First-principles data

Crystal	Space group	Case	Theory	Result
Pt-Cu-Al compound Pt$_{2}$Cu$_{4}$Al	R3m	-	DFT-r2SCAN	density of states within about 0.2 eV of the Fermi level 0.369 states/eV per atom
V-Pt compound VPt$_{7}$	Fm-3m	at 2 gigapascals	DFT (LDA)	density of states within about 0.2 eV of the Fermi level 1.440 states/eV per atom; spin polarisation near the Fermi level 26.39 %; largest spin moment on one atom 1.030 μB
AsSc$_{4}$Te$_{4}$	I4/m	-	DFT-PBEsol	density of states within about 0.2 eV of the Fermi level 0.344 states/eV per atom
Ba-Mg-Pd compound BaMgPd$_{2}$	R-3m	-	DFT (LDA)	density of states within about 0.2 eV of the Fermi level 0.412 states/eV per atom; mean Fermi velocity 5.280 10⁵ m/s